First-principles data

SCAN+rVV10 gives NbRh$_2$Co (P4/mmm, tetragonal) a volume of the unit cell (Z = 1) of 53.54 Å³.
MACE-MPA-0 (machine-learned potential) predicts that ZrTaFe$_2$Ir$_2$Ga$_2$ (P$\bar{4}$m2, tetragonal) has a volume of the unit cell of 118.2 Å³ and a number of formula units Z of 1.
MACE-MPA-0 (machine-learned potential) predicts that Cs$_2$TlPO$_4$ (Imm2, orthorhombic) has a volume of the unit cell (16 atoms) of 356.5 Å³ and a volume per atom of 22.28 Å³.
GAM predicts that kesterite CuAgZnSnS$_4$ has a volume of the unit cell (16 atoms) of 366.3 Å³.